crystal & symmetry & method & unit cell volume [Å³] & number of formula units Z \\
\hline
Ga$_{3}$RhSc$_{8}$ & P6$_{3}$mc & r²SCAN & 490.6 & 2 \\